monoclinic LaBiCu2S4 in #7 by DFT-r2SCAN => crystallographic density Dx 6.13 g cm⁻³, cohesive energy 4.22 eV atom⁻¹
triclinic Mg5TaO3N3 in #1 by DFT-r2SCAN => crystallographic density Dx 5.51 g cm⁻³, energy relative to competing phases 40 meV/atom, cohesive energy 5.39 eV atom⁻¹
orthorhombic manganese(II) oxide in #38 by r²SCAN+U => crystallographic density Dx 4.48 g cm⁻³ [observed: MnO (Fm-3m): density = 5.4 g/cm³ (given as specific gravity)]
triclinic BeGaReO6 in #1 by r²SCAN+rVV10 => crystallographic density Dx 4.70 g cm⁻³, cohesive energy 5.60 eV atom⁻¹
tetragonal BaMnNH in #129 by DFT-r2SCAN => crystallographic density Dx 5.51 g cm⁻³, energy relative to competing phases 89 meV/atom, cohesive energy 3.67 eV atom⁻¹
cubic TiMo in #221 by DFT-PBEsol => crystallographic density Dx 7.810 g cm⁻³, average nearest-neighbor distance 2.708 Å, lattice parameter a 3.127 Å, mean bond length between the Ti site and its 8 nearest neighbours 2.708 Å
rhombohedral sodium hexafluoroscandate in #146 by DFT-r2SCAN => crystallographic density Dx 2.83 g cm⁻³, cohesive energy 4.77 eV atom⁻¹ [observed: Na3ScF6 (β, P21/c): density = 2.87 g/cm³ (X-ray density, X-ray diffraction)]
triclinic Cs2FeSbSe4 in #2 by r²SCAN+rVV10 => crystallographic density Dx 4.54 g cm⁻³, energy relative to competing phases 31 meV/atom, cohesive energy 3.39 eV atom⁻¹
rhombohedral NiFeF6 in #148 by DFT-r2SCAN => crystallographic density Dx 4.08 g cm⁻³, energy relative to competing phases 24 meV/atom, cohesive energy 4.09 eV atom⁻¹
orthorhombic yttrium orthoaluminate in #74 by DFT-r2SCAN => crystallographic density Dx 5.38 g cm⁻³, cohesive energy 6.86 eV atom⁻¹ [observed: YAlO3 (Pnma): density = 5.37 g/cm³ (298 K, Ce-activated)]
monoclinic Ca6Cu2Sn7 in #12 by DFT-PBE => crystallographic density Dx 4.89 g cm⁻³, energy relative to competing phases -12 meV/atom, cohesive energy 3.26 eV atom⁻¹, electronic DOS g(EF) 0.342 per eV per atom
rhombohedral ZnInAlO4 in #160 by DFT-PBEsol => crystallographic density Dx 5.751 g cm⁻³, average nearest-neighbor distance 1.946 Å, lattice parameter a 3.254 Å, unit-cell edge length c 25.62 Å, mean bond length between the Zn site and its 4 nearest neighbours 1.976 Å
tetragonal Rb4LiSiO4 in #82 by DFT-PBE => crystallographic density Dx 1.91 g cm⁻³, energy relative to competing phases 62 meV/atom, cohesive energy 3.97 eV atom⁻¹, electronic DOS g(EF) 0.14 per eV per atom
monoclinic YAlB2O6 in #15 by DFT-r2SCAN => crystallographic density Dx 4.50 g cm⁻³, energy relative to competing phases 49 meV/atom, cohesive energy 6.84 eV atom⁻¹
monoclinic Cs2LiCr3F10 in #12 by r²SCAN+U => crystallographic density Dx 4.11 g cm⁻³, energy relative to competing phases 43 meV/atom
orthorhombic CsFeScTe3 in #63 by r²SCAN+rVV10 => crystallographic density Dx 5.16 g cm⁻³, cohesive energy 3.92 eV atom⁻¹, electronic DOS g(EF) 0.141 per eV per atom